Computed values

Ag₂GeTe₃ [Imm2, orthorhombic] was studied in r²SCAN+rVV10, where its volume-normalized absorption cross section of a small nanosphere in water (400–700 nm) equals 9.6 μm²/μm³ and its volume-normalized absorption cross section of a small nanosphere in water (700–1350 nm) equals 6.6 μm²/μm³.